Simulation summary

We ran r²SCAN+rVV10 on orthorhombic Li3PO4(101) grown on rhombohedral LiRhO2(10-14) and found that its ideal work of separation is 1.19 J/m², its shortest film–substrate distance is 1.89 Å and its interface dipole barrier is -0.468 eV.
We ran r²SCAN+rVV10 on tetragonal AgInSe2(110) grown on tetragonal GeO2(100) and found that its ideal work of separation is 0.523 J/m², its shortest film–substrate distance is 2.20 Å and its interface dipole barrier is -0.773 eV.
We ran r²SCAN+rVV10 on tetragonal CrO2(110) grown on hexagonal InN(11-20) (remark: this method failed a lab check: work of separation) and found that its ideal work of separation is 1.56 J/m².
We ran r²SCAN+rVV10 on Pnma BaI2(100) on Pcca BiGaO3(001) and found that its ideal work of separation is 0.754 J/m², its shortest film–substrate distance is 2.60 Å and its interface dipole barrier is 0.543 eV.